DFT results

Q: What does r2SCAN give for RbC₂O₂ (C2/m, no. 12)?
A: The highest polar LO phonon frequency is 1624 cm^-1.

Task: estimate the r2SCAN result for Nb₂Te (P4/nmm, no. 129).
Answer: (1/ρ)(dρ/dT) at room temperature 0.35 % per K, volume resistivity at 77 K 32 μΩ-cm, ρ_wire (8 nm, 300 K, best of three axes) 160 μΩ-cm, 300 K current-weighted mean free path of conduction electrons 2.3 nm, Drude relaxation time at room temperature 5.0 fs and Wiedemann–Franz estimate of κ_e at room temperature 4.1 W/(m·K)

Q: What does r2SCAN+rVV10 give for LaAgTe2 (P-421m)?
A: The m_h* (ab plane) is 0.68 mₑ and the hole mass parallel to the c-axis is 0.39 mₑ.

Task: estimate the r2SCAN+rVV10 result for the (0001) surface of β-GaSe (P63/mmc) (ending in Se over Ga).
Answer: cleavage energy E_cl 16.0 meV/Å² and mean of the two principal surface stresses (tension positive) 0.1 N/m